According to EAM (force field), MgAg3 intermetallic (#194) has a unit cell volume (Z = 2) of 146.3 Å³.

According to DFT (r2SCAN), manganese iron arsenide (MnFe2As) (#63) has a unit cell volume of 225.3 Å³ and a number of formula units Z of 4.

At the DFT (r2SCAN) level, lanthanum tantalum oxide (LaTa7O19) (#188) shows a volume of the conventional unit cell of 676.1 Å³ and a number of formula units Z of 2.

According to MACE-MPA-0 (machine-learned potential), scandium gallium nitride (Sc5Ga2N7) (#166) has a conventional cell volume (hexagonal axes) of 459.5 Å³ and a number of formula units Z of 3.

According to DFT (r2SCAN), Zr3Ir intermetallic (#123) has a conventional cell volume of 81.28 Å³ and a number of formula units Z of 1.

According to DFT (PBE), potassium silver telluride (KAgTe) (#141) has a volume of the conventional unit cell of 1172 Å³, a number of atoms in the cell of 24 and a volume per atom of 48.82 Å³.

According to r2SCAN+rVV10, Ba2AsCl (R-3m) has a unit cell volume (hexagonal axes) of 430.6 Å³ and a number of formula units Z of 3.

According to DFT (r2SCAN), AlAgSiTe4 (#82) has a cell volume of 437.8 Å³ and a number of atoms in the cell of 14.